Simulation summary

At the DFT-r2SCAN level, CuCrTiS₄ in Pnma shows an energy separation to the next valence band of the same spin of 0.05 eV.

According to DFT-r2SCAN, GdNpPO in Pmc2₁ has an energy separation to the next valence band of the same spin of 0.00 eV.